Calculated properties

We ran PBE+D3(BJ) on NbCl5 (space group I4/m) and found that its unit cell volume is 318.8 Å³ and its number of formula units Z is 2.
We ran r2SCAN+rVV10 on γ-Na2BeF4 (space group Pnma) and found that its conventional cell volume is 337.4 Å³ and its number of atoms in the cell is 28.
When ordered Ba0.75Ca0.25O (space group R-3m) is calculated with hybrid DFT (HSE06), the unit-cell volume (hexagonal axes, 24 atoms) is 460.8 Å³.
When Cd8MgSnS2Te4Se4 (space group P2/m) is calculated with DFT (r2SCAN), the unit cell volume (20 atoms) is 494.8 Å³ and the volume per atom is 24.74 Å³.
We ran DFT (r2SCAN) on AuGaSn2 (space group R3m) and found that its unit cell volume (hexagonal axes) is 286.9 Å³, its number of atoms in the cell is 12 and its volume per atom is 23.91 Å³.
When Zr2Zn3Al (space group Fmmm) is calculated with DFT (r2SCAN), the volume of the unit cell (Z = 8) is 828.0 Å³.
We ran OFR2 on PtPdSi4 (space group P4/mmm) and found that its unit cell volume is 95.54 Å³ and its number of atoms in the cell is 6.
When Y2TiO5(O2) (space group P-1) is calculated with r2SCAN+rVV10, the unit-cell volume (Z = 2) is 274.2 Å³ and the volume per atom is 13.71 Å³.